Computed values

We ran DFT-r2SCAN on Cu8SnS8 (P-4m2) and found that its shear modulus is 26.9 GPa, its modulus of elasticity in tension is 73.0 GPa, its Poisson's ratio (μ) is 0.36, its density is 4.88 g/cc, its B is 84.8 GPa and its universal anisotropy is 0.81.

When CoRhSe$_4$ (P2/m) is calculated with r2SCAN+rVV10, the shear modulus is 22.4 GPa, the modulus of elasticity in tension is 60.6 GPa, the Poisson's ratio (μ) is 0.35, the density is 7.14 g/cc, the B is 60.5 GPa and the universal anisotropy is 1.3.

When TiVInC (P6$_3$mc) is calculated with DFT-r2SCAN, the shear modulus is 102 GPa, the modulus of elasticity in tension is 247 GPa, the Poisson's ratio (μ) is 0.21, the density is 6.63 g/cc, the B is 141 GPa and the universal anisotropy is 0.08.

We ran DFT-r2SCAN on La$_3$YS$_4$ (C2/m) and found that its shear modulus is 42.6 GPa, its modulus of elasticity in tension is 110 GPa, its Poisson's ratio (μ) is 0.29, its density is 5.40 g/cc, its B is 87.0 GPa and its universal anisotropy is 2.4.

When La3Ag2Zn (P4/mmm) is calculated with DFT-r2SCAN, the shear modulus is 21.0 GPa, the modulus of elasticity in tension is 55.7 GPa, the Poisson's ratio (μ) is 0.32, the density is 7.08 g/cc, the B is 53.0 GPa and the universal anisotropy is 0.45.

We ran r2SCAN+rVV10 on Zn5In2Sn5N12 (Cm) and found that its shear modulus is 64 GPa and its modulus of elasticity in tension is 167 GPa.

When Mo$_3$N$_3$H (P-3m1) is calculated with DFT-r2SCAN, the shear modulus is 132 GPa and the modulus of elasticity in tension is 348 GPa.

When Ba$_2$PdSi (R3m) is calculated with r2SCAN+rVV10, the shear modulus is 6.0 GPa, the modulus of elasticity in tension is 16.3 GPa, the Poisson's ratio (μ) is 0.35, the density is 4.56 g/cc, the B is 16.7 GPa and the universal anisotropy is 11.